Calculated properties

[r2SCAN] europium chromium hydride (EuCrH5) (space group #62): europium 5d occupation number per atom = 1.5, occupied Eu 5d band center relative to the Fermi level = -4.70 eV, europium 4f occupation number per atom = 6.8, occupied Eu 4f band center relative to the Fermi level = -0.27 eV, chromium 3d occupation number per atom = 4.9, occupied Cr 3d band center relative to the Fermi level = -3.08 eV
[r2SCAN+U] Sr2MnUO6 (space group P21/c): manganese 3d occupation number per atom = 5.1, band center ε_3d − E_VBM of occupied Mn states = -2.53 eV, uranium 6d occupation number per atom = 1.8, band center ε_6d − E_VBM of occupied U states = -4.41 eV, uranium 5f occupation number per atom = 2.4, band center ε_5f − E_VBM of occupied U states = -3.01 eV
[r2SCAN+U] rubidium thallium nickel fluoride (RbTl2Ni2F7) (space group #139): nickel 3d occupation number per atom = 8.1, band center ε_3d − E_VBM of occupied Ni states = -2.12 eV, fluorine 2p occupation number per atom = 5.7, band center ε_2p − E_VBM of occupied F states = -2.96 eV
[r2SCAN] Y2AuAl3 (space group Cm): yttrium 4d occupation number per atom = 2.1, occupied Y 4d band center relative to the Fermi level = -2.16 eV, gold 5d occupation number per atom = 9.5, occupied Au 5d band center relative to the Fermi level = -5.37 eV, aluminum 3p occupation number per atom = 2.4, occupied Al 3p band center relative to the Fermi level = -2.73 eV
[r2SCAN] Y-In-Al compound Y5In4Al (space group #123): yttrium 4d occupation number per atom = 2.1, occupied Y 4d band center relative to the Fermi level = -2.07 eV, indium 5s occupation number per atom = 1.2, occupied In 5s band center relative to the Fermi level = -5.97 eV, indium 5p occupation number per atom = 2.2, occupied In 5p band center relative to the Fermi level = -2.29 eV
[r2SCAN+rVV10] Li2O3Te (space group #15): tellurium 5s occupation number per atom = 1.2, band center ε_5s − E_VBM of occupied Te states = -7.81 eV, tellurium 5p occupation number per atom = 2.0, band center ε_5p − E_VBM of occupied Te states = -3.79 eV, oxygen 2p occupation number per atom = 5.1, band center ε_2p − E_VBM of occupied O states = -2.07 eV
[r2SCAN] Sr-Al-Sn compound Sr2Al7Sn (space group #115): aluminum 3p occupation number per atom = 2.4, occupied Al 3p band center relative to the Fermi level = -3.24 eV, tin 5s occupation number per atom = 1.3, occupied Sn 5s band center relative to the Fermi level = -7.84 eV, tin 5p occupation number per atom = 2.8, occupied Sn 5p band center relative to the Fermi level = -3.81 eV
[r2SCAN] BNa3O8P2 (space group #15): boron 2p occupation number per atom = 1.1, band center ε_2p − E_VBM of occupied B states = -6.51 eV, phosphorus 3p occupation number per atom = 1.1, band center ε_3p − E_VBM of occupied P states = -4.94 eV, oxygen 2p occupation number per atom = 5.0, band center ε_2p − E_VBM of occupied O states = -2.60 eV